Calculated properties

We ran MACE-MPA-0 (machine-learned potential) on InAl2GaSb4 [Pmm2, no. 25] and found that its formation energy is -0.15 eV/atom.
When CuBaAs [P-6m2, no. 187] is calculated with DFT (LDA), the formation energy is -0.77 eV/atom.
When LiAgMgI4 [I-4] is calculated with r2SCAN+rVV10, the formation energy is -0.95 eV/atom.
We ran r2SCAN+U on FeV2O5 [P1, no. 1] and found that its formation energy is -2.21 eV/atom.
We ran r2SCAN+rVV10 on Mn3SeS2 [Imm2] and found that its formation energy is -1.03 eV/atom.
When FeO [Pm-3n, no. 223] is calculated with r2SCAN+U, the formation energy is -1.28 eV/atom. Experimentally, FeO (wüstite, Fm-3m) has a formation enthalpy of -272 kJ/mol (298.15 K, actual composition about Fe0.95O).
We ran DFT-r2SCAN on CaNiIn4 [Cmcm] and found that its formation energy is -0.38 eV/atom.
We ran BLYP on Sr2GeTiO6 [P-3m1] (remark: doubtful: it includes the strain energy of another functional's geometry) and found that its formation energy is -2.55 eV/atom.
We ran DFT-r2SCAN on Ni2RuSe6 [Pbca, no. 61] and found that its formation energy is -0.39 eV/atom.
We ran HSE06+D3 on Bi2ZnTiO6 [Amm2] and found that its formation energy is -1.75 eV/atom.
We ran DFT-PBE on Sr4Te3O [Pm-3m, no. 221] and found that its formation energy is -1.64 eV/atom.
We ran DFT-r2SCAN on Rb2KLuF6 [Fm-3m] and found that its formation energy is -3.54 eV/atom.